Simulation summary

r²SCAN predicts that Cu3Au-type Zr3In has a unit cell volume of 89.04 Å³, a number of atoms in the cell of 4 and a volume per atom of 22.26 Å³.
HSE06 gives Nb2VMo (C2) a unit cell volume (Z = 2) of 128.5 Å³.
r²SCAN predicts that Ba2LuO4 (I4/mmm) has a unit cell volume (Z = 2) of 245.1 Å³ and a volume per atom of 17.51 Å³.
r2SCAN+rVV10 predicts that Ga2SiTe (P-3m1) has a unit cell volume (Z = 2) of 208.8 Å³.
PET-OMat-S (machine-learned potential) predicts that Pb4Se3Te (Fmmm) has a unit cell volume (64 atoms) of 2007 Å³.
r2SCAN+rVV10 gives Cs4Bi2CdCl12 (R-3m) a unit cell volume (hexagonal axes, Z = 3) of 1815 Å³.
PBE gives BaPb2As2 (P-3m1) a unit cell volume of 169.0 Å³ and a number of atoms in the cell of 5.
PBE+D3(BJ) predicts that SnGeSb4Te8 (Cm) has a unit cell volume of 868.0 Å³ and a number of formula units Z of 2.
r²SCAN gives Ti5NbIr6 (Immm) a unit cell volume of 359.5 Å³, a number of formula units Z of 2 and a volume per atom of 14.98 Å³.
HSE06 predicts that Ga3Al3N2As4 (P3m1) has a unit cell volume (12 atoms) of 225.2 Å³.
r²SCAN predicts that Sn2PbTe3 (P6322) has a unit cell volume of 406.0 Å³ and a number of formula units Z of 2.
PBEsol gives Ba3Mg4Zn2Sb6 (P31m) a unit cell volume of 456.5 Å³ and a number of atoms in the cell of 15.